Simulation summary

* Al$_{2}$Cu$_{2}$TeSe$_{3}$(20-1) slab (space group No. 5), outermost layer Cu, subsurface Se, from the bulk band edges: DFT-r2SCAN surface IP 5.13 eV
* AlAuNb (space group No. 187): DFT-r2SCAN worst-axis ρ$_{0λ}$ 19.0 ×10⁻¹⁶ Ω m²
* FeHfSi$_{2}$ (space group No. 62): DFT-r2SCAN ratio of absorption cross-section to particle volume for a small sphere suspended in water at wavelengths of 400 to 700 nm 9.7 μm²/μm³, ratio of absorption cross-section to particle volume for a small sphere suspended in water at wavelengths of 700 to 1350 nm 2.4 μm²/μm³
* Mo3Rh (space group Pm-3n): r2SCAN+SOC heat of formation 0.01 eV atom⁻¹
* rutile SnO$_{2}$ (space group No. 136), (Al$_{Sn}$–Zn$_{Sn}$) defect complex: DFT-HSE06 (remark: the host may rearrange around Al_Sn–Zn_Sn(0)) E$_{bind}$ for neutral pair from neutral constituents (isolated defects minus complex) 1.25 eV
* Nb$_{2}$TiHfC$_{4}$ (space group No. 10): DFT-r2SCAN worst-axis ρ$_{0λ}$ 11.3 ×10⁻¹⁶ Ω m²
* Ir$_{12}$Mg$_{2}$Si$_{7}$ (space group No. 174): DFT-r2SCAN heat of formation -0.64 eV atom⁻¹
* FeCo$_{2}$Si in contact with GaN(0001): r2SCAN with HSE06 band edges (remark: this method failed its lab check) n-SBH 1.00 eV, p-SBH 2.15 eV
* BiGaAu$_{2}$ (space group No. 59): DFT-r2SCAN N(E$_{F}$) including spin-orbit coupling 0.38 per eV per atom
* HgMg$_{2}$Te$_{3}$ (space group No. 119), temperature: 900, bands: hse06, carriers: holes, doping: 19: phonons at Γ and the response to a field (r2SCAN) ε$_{static}$ as supplied to AMSET 11.1, ħω_po 15 meV
* PdPt$_{3}$ (space group No. 139): vdW-DF-C09 mean density of states in a window of roughly ±0.2 eV centred on E$_{F}$ 1.802 states/eV per atom, average band velocity magnitude at E$_{F}$ 3.113 10⁵ m/s
* Rb2CePaSe4 (space group P2/m): r2SCAN+rVV10 plasma energy 0.86 eV, rms electron group velocity at E$_{F}$ 1.70 ×10⁵ m/s, ρ·λ 121 ×10⁻¹⁶ Ω m², minimum plasma frequency 0.75 eV, ħω_p (max) 0.97 eV, product of bulk resistivity and mean free path (ρ$_{0λ}$) along the optimal axis 89.7 ×10⁻¹⁶ Ω m²